Computed values

alpha-ZrSi was studied in DFT (r2SCAN), where its energy liberated by reaction with solid Al equals 0.05 eV per Al atom and its relative mass increase Δm/m$_0$ for the first Al uptake step equals 33.9 %.